Q: What does r2SCAN give for BeSnN2 (I-42d) (at 600 K)?
A: The ω at 50% κ_ph accumulation (100 nm grains) is 103 cm-1 and the ω at 90% κ_ph accumulation (100 nm grains) is 392 cm-1.

Q: What does r2SCAN give for Ga₃PSe₃ (Pmn2₁, no. 31) (for T = 600 K)?
A: The ω at 50% κ_ph accumulation (100 nm grains) is 58 cm-1 and the ω at 90% κ_ph accumulation (100 nm grains) is 119 cm-1.